formula & symmetry & case & theory & remark & result \\
\hline
ordered GaSe0.625S0.375 & P3m1 & - & GW (G₀W₀@r²SCAN) & - & calculated minimum direct band gap 2.403 eV \\
Al4As2InSb3 & Cm & uniaxial [010] strain of +1% & HSE06 & - & calculated minimum direct band gap 1.589 eV; ΔE vs. the undeformed cell 0.755 meV atom⁻¹; uniaxial stress (tension positive) 0.874 GPa \\
Al2As3Ga (10-10) & P63mc & 10.4 Å thin film & GW (G₀W₀@r²SCAN) & - & calculated minimum direct band gap 2.326 eV \\
AsCoO4 & C2/m & at p = 6 GPa & optB86b-vdW & - & calculated minimum direct band gap 1.282 eV \\
In2Al2P3Sb & R3m & - & HISS & - & calculated minimum direct band gap 1.613 eV \\
Cd4SbAsCl2 & I-4 & - & HSE06 & - & calculated minimum direct band gap 1.339 eV \\
Cu2GeSSe2 & Cmc21 & sheared by +2.25% between the [100] and [010] axes & HSE06 & - & calculated minimum direct band gap 1.142 eV; ΔE vs. the undeformed cell 0.963 meV atom⁻¹; shear stress 0.657 GPa \\
Sn3Ge4Si3 & Imm2 & - & HSE06 & - & calculated minimum direct band gap 0.765 eV \\
AgCuGeTe4Zn & I-4 & +1% (001) biaxial strain & HSE06 & doubtful & calculated minimum direct band gap 0.342 eV \\
K2O7SrTa2 & I4/mmm & at p = 12 GPa & LDA & - & calculated minimum direct band gap 2.285 eV \\
HfSSe & P3m1 & -1.5% (0001) biaxial strain & evGW@r²SCAN & - & calculated minimum direct band gap 2.908 eV \\
CsTl2NbTe4 & I-42m & (100) surface, 20.5 Å film & HISS & - & calculated minimum direct band gap 2.035 eV \\